DFT results

Q: What does r2SCAN+U give for Sr2FeGaO5 (space group Cmc2_1, no. 36)?
A: The energy above hull is 74 meV/atom and the density is 5.34 g/cm³.

Task: estimate the HSE06 result for a chlorine atom occupying an oxygen lattice site (Cl_O) in podlesnoite (BaCa2(CO3)2F2) (site 8g at 0.14 0.63 0.25).
Answer: transition level above valence band (+1/-1) 3.28 eV and transition level below conduction band (+1/-1) 3.49 eV

Q: What does r2SCAN give for LaSc5Al3 (space group P6_3/mcm, no. 193)?
A: The interband ε2 (0.5 eV) is 58, the interband ε2 (0.75 eV) is 41, the interband ε2 (1 eV) is 36, the interband ε2 (1.25 eV) is 28, the interband ε2 (1.5 eV) is 23 and the interband ε2 (2 eV) is 15.

Task: estimate the r2SCAN result for LaFeRuP2 (space group I-4m2, no. 119).
Answer: volume 17.0 Å³/atom

Task: estimate the r2SCAN+rVV10 result for La8PtSe4S3 (space group R-3m, no. 166).
Answer: band centre from the Fermi level (filled shells, Se 4p) -4.25 eV, electrons per atom (filled shells, S 3p) 4.5 and band centre from the Fermi level (filled shells, S 3p) -4.61 eV

Task: estimate the r2SCAN+rVV10 result for BiS2 (space group P2_1/c, no. 14).
Answer: volume 23.6 Å³/atom

Task: estimate the r2SCAN+rVV10 result for tetragonal YSi2(103)/orthorhombic MoO3(100).
Answer: shortest distance across 1.65 Å and interface dipole -2.24 eV

Q: What does HSE06 give for WC2 (space group R-3m) (on the lattice of WB2)?
A: The calculated band gap is 0.00 eV.